Pd1 Rh1 Zn2 [P4/mmm] (reaction: release_Zn) was studied in the RPA on a reaction (on r2SCAN's orbitals), where its ΔE_rxn (RPA) for loss of Zn(s) equals 0.99 eV per Zn atom. Ca2ZnP2 [Cmc21] was studied in the RPA on a reaction (on r2SCAN's orbitals), where its ΔE_rxn (RPA) for loss of Zn(s) equals 0.68 eV per Zn atom.